Simulation summary

KPuSe4 (space group P4/nbm) by r2SCAN+rVV10 → formation energy -1.25 eV per atom
Zr2Ta4S (space group P4/nmm) by r2SCAN → formation energy -0.45 eV per atom
molybdite (MoO3) by vdW-DF3-opt2 → formation energy -2.06 eV per atom; vs experiment: formation enthalpy -745.17 kJ/mol, or -1.9308 eV/atom (orthorhombic, 298.15 K, combustion calorimetry)
C28H34N8O4Se2 (space group P-1) by r2SCAN+rVV10 → formation energy -0.17 eV per atom
Mn2NbSi (space group Fm-3m) by r2SCAN → formation energy -0.23 eV per atom
chalcopyrite GaAlAs2 (space group I-42d) by r2SCAN → formation energy -0.54 eV per atom
C2H7CoO8P (space group P21/c) by r2SCAN+U+rVV10 → formation energy -1.25 eV per atom
Ta2V3 (space group Fmmm) by MACE-MPA-0 (machine-learned potential) → formation energy 0.05 eV per atom
Tl2PdI4Br2 (space group C2/m) by r2SCAN+rVV10 → formation energy -0.50 eV per atom
Sr3PbSe4 (space group I4/mmm) by r2SCAN+rVV10 → formation energy -1.96 eV per atom
Al4N3As (space group Pmm2) by PBEsol → formation energy -0.97 eV per atom
Li4PaU3S8 (space group R-3m) by r2SCAN → formation energy -1.73 eV per atom
GaAl3P3As (space group P3m1) by mBEEF → formation energy -0.66 eV per atom
BaCu4TiO(PO4)4 (space group P4/nmm) by r2SCAN → formation energy -2.20 eV per atom
Na2YLiI5Br (space group P1) by PBEsol → formation energy -1.55 eV per atom
KY(TeO3)2 (space group Pnma) by revPBE+D3 → formation energy -1.87 eV per atom
NbS2Cl2 (space group C2/m) by vdW-DF-cx → formation energy -1.18 eV per atom
La6Si2Sb (space group Immm) by r2SCAN → formation energy -0.72 eV per atom
half-Heusler NiZnSb by r2SCAN → formation energy -0.24 eV per atom
Cu3Ti2TaO8 (space group P2/m) by r2SCAN → formation energy -2.27 eV per atom
Sn4SSe2Te (space group P2/m) by r2SCAN → formation energy -0.35 eV per atom
Ti6MnRu5 (space group Immm) by r2SCAN → formation energy -0.73 eV per atom
Pb2HfTiO6 (space group R3) by r2SCAN → formation energy -2.62 eV per atom
W2MoSiC4 (space group P3m1), P3m1 order with 30% unlike pairs by PET-MAD-S 1.6 (machine-learned potential) → formation energy 0.32 eV per atom